Calculated properties

At the MACE-MPA-0 (machine-learned potential) level, ScInSi2O7 in #5 shows a cell volume of 268.1 Å³ and a number of atoms in the cell of 22.

According to HISS+SOC, BaCaIrAgN in #74 has a cell volume of 451.5 Å³, a number of atoms in the cell of 20 and a volume per atom of 22.57 Å³.

According to HISS, AgZrSe2 in #164 has a cell volume of 86.58 Å³ and a number of atoms in the cell of 4.

At the LDA level, NaLa2FeO6 in #148 shows a cell volume (hexagonal axes) of 350.2 Å³ and a number of atoms in the cell of 30.

According to WC, cesium hexafluorotitanate (Cs2TiF6) in #164 has a cell volume of 161.8 Å³ and a number of formula units Z of 1.

At the revPBE level, TaNbN2 in #25 shows a cell volume of 44.28 Å³ and a number of formula units Z of 1.

At the r2SCAN level, Yb5Sn3 in I4/mcm shows a cell volume (Z = 4) of 944.3 Å³ and a volume per atom of 29.51 Å³.

According to HISS, CsAlAsH in #156 has a cell volume of 98.10 Å³ and a number of formula units Z of 1.

At the r2SCAN level, Li2Mn3O7 in P-1 shows a cell volume (Z = 2) of 234.5 Å³ and a volume per atom of 9.770 Å³.

According to HSE06+D3, cadmium iodide (CdI2) in #12 has a cell volume of 446.9 Å³ and a number of atoms in the cell of 12.

According to BEEF-vdW, MgSiAs2 in Cm has a cell volume (Z = 4) of 390.5 Å³.

At the r2SCAN level, TiGaGe in #141 shows a cell volume of 379.9 Å³, a number of atoms in the cell of 24 and a volume per atom of 15.83 Å³.

At the r2SCAN level, thallium pentasulfide (Tl2S5) in #12 shows a cell volume of 346.1 Å³ and a number of atoms in the cell of 14.

At the r2SCAN level, Zn3SiGe2P6 in #5 shows a cell volume (Z = 2) of 468.5 Å³.

At the PET-OMAD-S+D3(BJ) (machine-learned potential) level, MgHgPb2As3P in #1 shows a cell volume of 219.0 Å³ and a number of formula units Z of 1.

At the GFN1-xTB (tight binding) level, Ti8ZnC4 in #87 shows a cell volume of 324.3 Å³, a number of formula units Z of 2 and a volume per atom of 12.47 Å³.